Calculated properties

According to HSE06 hybrid DFT, the cesium tungsten oxide Cs2WO4 (No. 62) has a theoretical least direct gap of 6.56 eV.
According to r2SCAN+rVV10, KH2SCl (Pmma) has a theoretical least direct gap of 4.88 eV.
According to r2SCAN+U, Ni2CoV3(PO4)6 (No. 1) has a theoretical least direct gap of 0.62 eV.
According to r2SCAN+U, the manganese zirconium oxide MnZrO3 (No. 185) has a theoretical least direct gap of 2.71 eV.
At the HSE06 hybrid DFT level, SnGe3O8 (No. 71) shows a theoretical least direct gap of 3.28 eV, a theoretical band gap with spin-orbit coupling of 3.28 eV and a theoretical least direct gap with spin-orbit coupling of 3.28 eV.
According to HSE06 hybrid DFT, spinel Sn3N4 (No. 227) has a theoretical least direct gap of 1.77 eV, a density of 7.51 g/cm³ and an energy above competing phases of 237 meV/atom. In experiments on it, the band gap is 1.6 eV (γ, spinel, direct, approximate) and the density is 7.42 g/cm³ (γ, spinel).
At the HSE06 hybrid DFT level, the bismuth aluminum telluride BiAl2Te4 (No. 87) shows a theoretical least direct gap of 1.35 eV.
According to HSE06 hybrid DFT, K2ZrSi2O7 (P21/c) has a theoretical least direct gap of 6.46 eV and a theoretical band gap with spin-orbit coupling of 6.45 eV.
According to HSE06 hybrid DFT, KSi25P5 (No. 44) has a theoretical least direct gap of 0.65 eV.
According to r2SCAN meta-GGA, the copper nickel tin sulfide Cu2NiSn3S8 (No. 166) has a theoretical least direct gap of 0.72 eV and a theoretical band gap with spin-orbit coupling of 0.64 eV.
At the HSE06 hybrid DFT level, the thallium actinium neptunium sulfide Tl2Ac2NpS6 (No. 12) shows a theoretical least direct gap of 2.31 eV.
According to r2SCAN+U, the lithium lead plutonium bromide Li2PbPuBr8 (No. 2) has a theoretical least direct gap of 0.85 eV and a theoretical band gap with spin-orbit coupling of 0.84 eV.
According to HSE06 hybrid DFT, Sr3Se2S (No. 9) has a theoretical least direct gap of 3.71 eV and a theoretical band gap with spin-orbit coupling of 3.63 eV.
According to HSE06 hybrid DFT, SrLaCuTe2Se (Cmcm) has a theoretical least direct gap of 1.80 eV, a theoretical band gap with spin-orbit coupling of 1.20 eV and a theoretical least direct gap with spin-orbit coupling of 1.69 eV.
According to HSE06 hybrid DFT, the copper chromium niobium sulfide Cu2Cr3NbS8 (No. 53) has a theoretical least direct gap of 0.41 eV.
According to r2SCAN+rVV10, C9H6O4 (No. 14) has a theoretical least direct gap of 2.93 eV.
At the r2SCAN+rVV10 level, CuMoTeO6 (No. 18) shows a theoretical least direct gap of 1.09 eV and a theoretical band gap with spin-orbit coupling of 0.97 eV.
At the HSE06 hybrid DFT level, the silver scandium selenide AgScSe2 (No. 164) shows a theoretical least direct gap of 2.13 eV.
At the HSE06 hybrid DFT level, the gallium oxide Ga2O3 (No. 36) shows a theoretical least direct gap of 4.40 eV. In experiments on Ga2O3 (β, monoclinic, C2/m), the smallest direct gap is 4.76 eV.
According to HSE06 hybrid DFT, C16H16N2O2S (No. 2) has a theoretical least direct gap of 3.36 eV and a theoretical band gap with spin-orbit coupling of 3.20 eV.
At the r2SCAN meta-GGA level, CuMoO3 (P-1) shows a theoretical least direct gap of 0.39 eV.
At the HSE06 hybrid DFT level, Fr2PtSe2 (Immm) shows a theoretical least direct gap of 2.40 eV, a theoretical band gap with spin-orbit coupling of 1.88 eV and a theoretical least direct gap with spin-orbit coupling of 2.35 eV.
According to r2SCAN meta-GGA, Be2B2PN5 (No. 5) has a theoretical least direct gap of 4.47 eV.
At the HSE06 hybrid DFT level, C13H17N3O (No. 4) shows a theoretical least direct gap of 4.79 eV and a theoretical band gap with spin-orbit coupling of 4.68 eV.